DFT results

r2SCAN predicts that Y2Ir5GeB2 (P4/mbm) has a total DOS at the Fermi energy calculated with SOC of 0.23 per eV per atom.

r2SCAN+rVV10 predicts that a (110) slab of rock-salt LaTe (Fm3̄m) (top layer half a layer of LaTe, then LaTe) has a workfunction of 2.77 eV.